BiSbSTe2 (space group Cm) | LDA | conventional cell volume: 289.4 Å³ | number of formula units Z: 2 | volume per atom: 28.94 Å³
Zn2STe (space group R3m) | RPBE | conventional cell volume (hexagonal axes): 316.8 Å³ | number of atoms in the cell: 12
SnHfS2Te2 (space group Imma) | r2SCAN | conventional cell volume: 674.3 Å³ | number of atoms in the cell: 24
In3AlCd2O8 (space group R-3m) | SCAN+rVV10 | conventional cell volume (hexagonal axes): 542.7 Å³ | number of atoms in the cell: 42